[r2SCAN+rVV10] (C3H9S)2(B12H12) (R-3): theoretical density = 0.85 g cm⁻³, energy relative to the most stable decomposition products = 74 meV/atom, cohesive energy of the solid = 4.13 eV atom⁻¹
[r2SCAN] MnPdAs (Pnma): theoretical density = 8.16 g cm⁻³, energy relative to the most stable decomposition products = 30 meV/atom, cohesive energy of the solid = 3.83 eV atom⁻¹, density of states at the Fermi energy = 0.26 per eV per atom